Calculated properties

| Compound | Space group | System | Method | Average isomer shift relative to Ir metal [mm/s] |
|---|---|---|---|---|
| Ir5Fe2Mn | Pbam, No. 55 | Ir-193 Moessbauer spectrometry | r²SCAN | 0.47 |